C12H14O4Zn in Cc
functional: r²SCAN + SOC
r²SCAN energy gap with spin-orbit interaction: 5.14 eV

La3Y2Ga3O12 in Ia-3d
functional: r²SCAN + SOC
r²SCAN energy gap with spin-orbit interaction: 3.73 eV

K2Se2O7 in C2/c
functional: r²SCAN + SOC
r²SCAN energy gap with spin-orbit interaction: 4.03 eV

Sr2Bi2O2S3 in C2/m
functional: r²SCAN + SOC
r²SCAN energy gap with spin-orbit interaction: 1.32 eV